DFT results

r2SCAN meta-GGA predicts that Zr2RhAu (P4/mmm, no. 123) has a states at Fermi level with spin-orbit coupling of 0.81 per eV per atom. r2SCAN meta-GGA gives BaMg2AuGe (I4mm) a unscreened plasma energy of free electrons of 4.12 eV, a least unscreened plasma energy over polarisations of 3.82 eV, a sunlight absorbed by an opaque piece of 47 %, a daylight through a 10 nm film of 22 %, a width of hyperbolic range of 0.00 eV and a mean interband ε2 from 800 to 2500 nm of 14. r2SCAN shifted to the HSE06 gap predicts that Gd2TeO6 (P212121) has a refractive index at 589 nm (along a) of 1.96, a refractive index at 589 nm (along b) of 1.94 and a refractive index at 589 nm (along c) of 1.96. r2SCAN meta-GGA gives mercury at the cadmium position in wurtzite cadmium sulfide (1 in 18) a lattice constant a of 4.166 Å, a lattice constant c of 6.771 Å, a mean distance from the doped site to its 4 nearest neighbours of 2.568 Å and a change in volume per atom of 0.157 %.